crystal & space group & system & method & result \\
\hline
BaMg$_{2}$Si$_{2}$ & I4/mmm, tetragonal & - & DFT (r2SCAN) & volumetric mass density 3.37 g/cm^3; decomposition energy ΔE$_{d}$ (compound minus competing phases) -9 meV/atom; E$_{coh}$ 3.36 eV per atom; density of states at the Fermi energy 0.15 per eV per atom \\
Mn$_{2}$CoNi & P4/mmm, tetragonal & - & DFT (r2SCAN) & volumetric mass density 7.89 g/cm^3; E$_{coh}$ 4.21 eV per atom; density of states at the Fermi energy 0.34 per eV per atom \\
Tl$_{2}$ZnGeTe$_{4}$ & I$\bar{4}$2m, tetragonal & - & r2SCAN+rVV10 & volumetric mass density 7.21 g/cm^3; decomposition energy ΔE$_{d}$ (compound minus competing phases) -6 meV/atom; E$_{coh}$ 2.88 eV per atom \\
CsBi$_{2}$O$_{5}$F & I4$_{1}$md, tetragonal & - & DFT (r2SCAN) & volumetric mass density 6.68 g/cm^3; decomposition energy ΔE$_{d}$ (compound minus competing phases) 84 meV/atom; E$_{coh}$ 3.55 eV per atom \\
K$_{3}$Ni$_{2}$Cl$_{2}$F$_{5}$ & I4/mmm, tetragonal & - & r2SCAN+U & volumetric mass density 3.38 g/cm^3; decomposition energy ΔE$_{d}$ (compound minus competing phases) 16 meV/atom \\
Li$_{2}$RuTaO$_{6}$ & Pc, monoclinic & - & DFT (r2SCAN) & volumetric mass density 6.45 g/cm^3; decomposition energy ΔE$_{d}$ (compound minus competing phases) 15 meV/atom; E$_{coh}$ 5.64 eV per atom \\
LaIr$_{4}$B$_{4}$ & P4$_{2}$/n, tetragonal & NM calculation & DFT (PBE) & volumetric mass density 13.25 g/cm^3; E$_{coh}$ 7.08 eV per atom; density of states at the Fermi energy 0.27 per eV per atom \\
CaCu$_{2}$O$_{2}$ & I4$_{1}$/amd, tetragonal & - & DFT (PBE) & volumetric mass density 4.86 g/cm^3; decomposition energy ΔE$_{d}$ (compound minus competing phases) 38 meV/atom; E$_{coh}$ 4.42 eV per atom \\
NaCaBi & Pnma & - & r2SCAN+rVV10 & volumetric mass density 4.99 g/cm^3; decomposition energy ΔE$_{d}$ (compound minus competing phases) -33 meV/atom; E$_{coh}$ 2.80 eV per atom \\
CdHfF$_{6}$ & R$\bar{3}$, rhombohedral & - & r2SCAN+U & volumetric mass density 4.89 g/cm^3; decomposition energy ΔE$_{d}$ (compound minus competing phases) 22 meV/atom \\
HfBeB & I41md & - & DFT (r2SCAN) & volumetric mass density 9.77 g/cm^3; decomposition energy ΔE$_{d}$ (compound minus competing phases) 14 meV/atom; E$_{coh}$ 6.09 eV per atom; density of states at the Fermi energy 0.36 per eV per atom \\
AlSi & F$\bar{4}$3m, cubic & - & DFT (r2SCAN) & volumetric mass density 1.96 g/cm^3; E$_{coh}$ 3.68 eV per atom; density of states at the Fermi energy 0.66 per eV per atom \\
K$_{3}$SbS$_{4}$ & I$\bar{4}$3m, cubic & - & DFT (r2SCAN) & volumetric mass density 2.61 g/cm^3 \\
Sc2Ti3Ni9In5 & C2 & - & DFT (r2SCAN) & volumetric mass density 7.79 g/cm^3; decomposition energy ΔE$_{d}$ (compound minus competing phases) 48 meV/atom; E$_{coh}$ 4.40 eV per atom; density of states at the Fermi energy 0.67 per eV per atom \\
Ho5Tl3 & I4/mcm & - & DFT (r2SCAN) & volumetric mass density 10.74 g/cm^3; decomposition energy ΔE$_{d}$ (compound minus competing phases) 7 meV/atom; density of states at the Fermi energy 0.42 per eV per atom \\
Hg$_{3}$SnF$_{6}$ & R$\bar{3}$, rhombohedral & - & r2SCAN+rVV10 & volumetric mass density 8.10 g/cm^3; decomposition energy ΔE$_{d}$ (compound minus competing phases) 6 meV/atom; E$_{coh}$ 3.04 eV per atom \\
NbV$_{4}$O$_{5}$ & I4/m, tetragonal & - & r2SCAN+U & volumetric mass density 5.61 g/cm^3 \\
K$_{2}$MnO$_{2}$ & Immm, orthorhombic & - & DFT (r2SCAN) & volumetric mass density 3.38 g/cm^3; decomposition energy ΔE$_{d}$ (compound minus competing phases) 53 meV/atom; E$_{coh}$ 3.70 eV per atom \\
Lu$_{3}$Ru$_{9}$Ge$_{2}$B$_{4}$ & P6/mmm, hexagonal & - & DFT (r2SCAN) & volumetric mass density 10.62 g/cm^3; decomposition energy ΔE$_{d}$ (compound minus competing phases) 36 meV/atom; E$_{coh}$ 6.16 eV per atom; density of states at the Fermi energy 0.75 per eV per atom \\
V$_{3}$B$_{2}$O$_{8}$ & R3m, rhombohedral & - & DFT (PBE) & volumetric mass density 4.59 g/cm^3; decomposition energy ΔE$_{d}$ (compound minus competing phases) 107 meV/atom; E$_{coh}$ 6.36 eV per atom; density of states at the Fermi energy 0.31 per eV per atom \\
MnSiF6 & P63/m & - & r2SCAN+U & volumetric mass density 3.48 g/cm^3; decomposition energy ΔE$_{d}$ (compound minus competing phases) 22 meV/atom \\
KMnH$_{3}$ & Pm$\bar{3}$m, cubic & - & DFT (r2SCAN) & volumetric mass density 2.61 g/cm^3; E$_{coh}$ 2.40 eV per atom \\
AgSeS & Pmn21 & - & DFT (PBEsol) & volumetric mass density 5.80 g/cm^3; density of states at the Fermi energy 0.42 per eV per atom \\
Suzuki phase Li$_{6}$MgF$_{8}$ & - & - & DFT (r2SCAN) & volumetric mass density 2.70 g/cm^3; decomposition energy ΔE$_{d}$ (compound minus competing phases) 42 meV/atom; E$_{coh}$ 4.48 eV per atom \\
MgTeO4 & P2/c & - & r2SCAN+rVV10 & volumetric mass density 5.48 g/cm^3; decomposition energy ΔE$_{d}$ (compound minus competing phases) -56 meV/atom; E$_{coh}$ 4.46 eV per atom \\
Na$_{2}$RuTaO$_{6}$ & P2$_{1}$/c, monoclinic & - & DFT (r2SCAN) & volumetric mass density 6.29 g/cm^3; decomposition energy ΔE$_{d}$ (compound minus competing phases) 14 meV/atom; E$_{coh}$ 5.48 eV per atom \\
Eu2H2ICl & P4mm & - & DFT (r2SCAN) & volumetric mass density 5.86 g/cm^3; decomposition energy ΔE$_{d}$ (compound minus competing phases) 15 meV/atom; E$_{coh}$ 3.47 eV per atom \\
LuOCl & R-3m & - & r2SCAN+rVV10 & volumetric mass density 6.86 g/cm^3; decomposition energy ΔE$_{d}$ (compound minus competing phases) -110 meV/atom; E$_{coh}$ 6.33 eV per atom \\
CoTcSb$_{2}$O$_{6}$ & R3, rhombohedral & - & DFT (r2SCAN) & volumetric mass density 5.13 g/cm^3; E$_{coh}$ 4.71 eV per atom \\
anti-Ruddlesden–Popper Ba$_{4}$As$_{2}$O & - & - & r2SCAN+rVV10 & volumetric mass density 5.23 g/cm^3; E$_{coh}$ 4.36 eV per atom \\
HgGa$_{2}$CrCl$_{8}$ & P$\bar{1}$, triclinic & - & r2SCAN+U & volumetric mass density 3.29 g/cm^3; decomposition energy ΔE$_{d}$ (compound minus competing phases) 53 meV/atom \\
ZrTiSi & Pnma, orthorhombic & - & DFT (r2SCAN) & volumetric mass density 5.21 g/cm^3; decomposition energy ΔE$_{d}$ (compound minus competing phases) 23 meV/atom; E$_{coh}$ 5.83 eV per atom; density of states at the Fermi energy 0.61 per eV per atom \\